Calculated properties

r2SCAN+U predicts that Co2MnTi3(PO4)6 [P1] has a mean Bader basin volume (Co) of 10.7 Å³, a mean Bader basin volume (Mn) of 9.5 Å³, a mean Bader basin volume (Ti) of 6.8 Å³, a mean Bader basin volume (P) of 2.8 Å³ and a mean Bader basin volume (O) of 15.2 Å³.

DFT-r2SCAN predicts that Y3AuIn3 [C2/m, #12] has a mean Bader basin volume (Y) of 18.2 Å³, a mean Bader basin volume (Au) of 30.3 Å³ and a mean Bader basin volume (In) of 32.5 Å³.

DFT-r2SCAN predicts that Be3(PO4)2 [C2/c] has a mean Bader basin volume (Be) of 1.4 Å³, a mean Bader basin volume (P) of 2.7 Å³ and a mean Bader basin volume (O) of 14.5 Å³.

DFT-r2SCAN gives Ta [Im-3m] a mean Bader basin volume (Ta) of 18.1 Å³.

r2SCAN+rVV10 predicts that Na3Ba2USe6 [C2/m] has a mean Bader basin volume (Na) of 10.4 Å³, a mean Bader basin volume (Ba) of 27.6 Å³, a mean Bader basin volume (U) of 19.9 Å³ and a mean Bader basin volume (Se) of 41.1 Å³.

DFT-r2SCAN gives Rb2AgCl2F2 [I4/mmm, #139] a mean Bader basin volume (Rb) of 25.5 Å³, a mean Bader basin volume (Ag) of 15.3 Å³, a mean Bader basin volume (Cl) of 33.8 Å³ and a mean Bader basin volume (F) of 14.4 Å³.

DFT-r2SCAN predicts that La2Ir2CuSi3 [Amm2, #38] has a mean Bader basin volume (La) of 20.9 Å³, a mean Bader basin volume (Ir) of 21.4 Å³, a mean Bader basin volume (Cu) of 17.9 Å³ and a mean Bader basin volume (Si) of 16.0 Å³.

DFT-r2SCAN gives WRu3 [Pmmn, #59] a mean Bader basin volume (W) of 13.3 Å³ and a mean Bader basin volume (Ru) of 14.3 Å³.

DFT-r2SCAN gives Rh5Ge7 [I4mm, #107] a mean Bader basin volume (Rh) of 17.0 Å³ and a mean Bader basin volume (Ge) of 15.6 Å³.

DFT-r2SCAN gives CuP4N7 [Pmn21] a mean Bader basin volume (Cu) of 16.8 Å³, a mean Bader basin volume (P) of 3.5 Å³ and a mean Bader basin volume (N) of 15.4 Å³.

DFT-r2SCAN predicts that FePd2Au3 [P-1, #2] has a mean Bader basin volume (Fe) of 11.0 Å³, a mean Bader basin volume (Pd) of 15.6 Å³ and a mean Bader basin volume (Au) of 17.7 Å³.

DFT-r2SCAN gives TmCoSn [Pnma] a mean Bader basin volume (Tm) of 16.4 Å³, a mean Bader basin volume (Co) of 17.4 Å³ and a mean Bader basin volume (Sn) of 26.7 Å³.